First-principles data

Compound, Space group, Functional, Result
BaPdGe3, Cmcm, DFT-r2SCAN, ε_2 at 0.5 eV excluding the intraband (Drude) term 69; ε_2 at 0.75 eV excluding the intraband (Drude) term 45; ε_2 at 1 eV excluding the intraband (Drude) term 30; ε_2 at 1.25 eV excluding the intraband (Drude) term 24; ε_2 at 1.5 eV excluding the intraband (Drude) term 17; ε_2 at 2 eV excluding the intraband (Drude) term 14
Ir₅RhV₂, "Amm2, No. 38", DFT-r2SCAN, ε_2 at 3 eV excluding the intraband (Drude) term 35; ε_2 at 5 eV excluding the intraband (Drude) term 11
CuMnS₄Zn₂, "I-42m, No. 121", DFT-r2SCAN, ε_2 at 0.5 eV excluding the intraband (Drude) term 14; ε_2 at 0.75 eV excluding the intraband (Drude) term 7.4; ε_2 at 1 eV excluding the intraband (Drude) term 3.4; ε_2 at 1.25 eV excluding the intraband (Drude) term 1.7; ε_2 at 1.5 eV excluding the intraband (Drude) term 0.67; ε_2 at 2 eV excluding the intraband (Drude) term 0.56
Cu₂Ga₇Y₃, "R-3m, No. 166", DFT-r2SCAN, ε_2 at 3 eV excluding the intraband (Drude) term 22; ε_2 at 5 eV excluding the intraband (Drude) term 7.9
AsIn₄Se₃, "I4/mmm, No. 139", r2SCAN+rVV10, ε_2 at 0.5 eV excluding the intraband (Drude) term 14; ε_2 at 0.75 eV excluding the intraband (Drude) term 4.5; ε_2 at 1 eV excluding the intraband (Drude) term 3.3; ε_2 at 1.25 eV excluding the intraband (Drude) term 3.3; ε_2 at 1.5 eV excluding the intraband (Drude) term 2.9; ε_2 at 2 eV excluding the intraband (Drude) term 3.0
Ni2Ge, P63/mmc, DFT-r2SCAN, ε_2 at 3 eV excluding the intraband (Drude) term 9.2; ε_2 at 5 eV excluding the intraband (Drude) term 12
CaInLa, "P6₃/mmc, No. 194", DFT-r2SCAN, ε_2 at 0.5 eV excluding the intraband (Drude) term 26; ε_2 at 0.75 eV excluding the intraband (Drude) term 22; ε_2 at 1 eV excluding the intraband (Drude) term 25; ε_2 at 1.25 eV excluding the intraband (Drude) term 37; ε_2 at 1.5 eV excluding the intraband (Drude) term 28; ε_2 at 2 eV excluding the intraband (Drude) term 21
Ba₂GaPdZn₆, "R-3m, No. 166", DFT-r2SCAN, ε_2 at 0.5 eV excluding the intraband (Drude) term 83; ε_2 at 0.75 eV excluding the intraband (Drude) term 51; ε_2 at 1 eV excluding the intraband (Drude) term 31; ε_2 at 1.25 eV excluding the intraband (Drude) term 30; ε_2 at 1.5 eV excluding the intraband (Drude) term 30; ε_2 at 2 eV excluding the intraband (Drude) term 16